First-principles data

Crystal; Space group; Case; Functional; Remark; Computed band gap [eV]; measured
Rb3AlO3; C2/m, #12; -; G0W0 with spin-orbit coupling; -; 5.43; -
RbCoRhSe3; P21/m, #11; -; HSE06; -; 1.77; -
K2BeSiS4; C2/c, #15; -; HSE06; -; 3.73; -
Ta2Mo9; P-1, #2; -; HISS+SOC; -; 0.00; -
β-GaS; P63/mmc; -; PBE0-1/3; -; 3.71; band gap = 2.5 eV
NaCeCl4; P-1; -; HSE06; -; 4.59; -
bismuthinite (Bi2S3); -; -; r²SCAN+D4; -; 1.67; band gap = 1.3 eV (298 K)
Li2YTl; Fm-3m, #225; -; r2SCAN; -; 0.00; -
TbBiCl6; C2, #5; -; HSE06; 4f levels left out; 5.08; -
TiMoAl2; Imm2; (100) surface, 12.2 Å film; HSE06; -; 0.00; -
AuSbO2; P21/c, #14; -; r²SCAN+rVV10; -; 0.00; -
BaCa2NP; P4/mmm, #123; at p = 1.5 GPa; HSE12s; -; 0.49; -
Ag4Zn2TiGeTe8; C2, #5; -; r2SCAN; -; 0.80; -
Zn3AsTe2; Cmc21; -; r²SCAN+rVV10; -; 0.00; -
Cs2KMoCl6; Fm-3m, #225; -; DD-r²SCANH; -; 5.97; -
SrAuBi; Cmc21, #36; -; HSE06; -; 0.00; -